Calculated properties

Li3NiCoMnO6 [C2] by LAK -> unit cell volume (24 atoms) 206.4 Å³
Al₅As₄Sb [I4̄m2] by DFT (LDA) -> volume of the unit cell 470.1 Å³, number of formula units Z 2, volume per atom 23.51 Å³
Co₆Ni₅ [P1̄] by DFT-r2SCAN -> unit cell volume (11 atoms) 116.8 Å³
MoTi [Cmmm] by DFT-PBE -> unit cell volume 63.80 Å³, number of atoms in the cell 4